{"compound": "Ra2Pb3O8", "space_group": "C2/m", "method": "r²SCAN", "hole mass (along b) [m_e]": 1.5, "hole mass (along c) [m_e]": 3.5, "hole mass (normal to the bc plane) [m_e]": 16}
{"compound": "Mg2FeO3", "space_group": "P-1", "method": "r²SCAN+U", "hole mass (at 14° from [111]) [m_e]": 4.3, "hole mass (at 16° from [1−10]) [m_e]": 14, "hole mass (at 9° from [11−1]) [m_e]": 29}